Compound	Space group	System	Method	Result
AgMg2InSe4	I-42m	electrons	r²SCAN+SOC	Seebeck coefficient α for a doping density of 1e+18/cm³ at 600 K -362 uV/K; Seebeck coefficient α for a doping density of 1e+19/cm³ at 600 K -178 uV/K; Seebeck coefficient α for a doping density of 1e+20/cm³ at 600 K -56 uV/K
Ca2ScAu4Ga3	P-4m2	-	r2SCAN	DOS(EF) 0.51 per eV per atom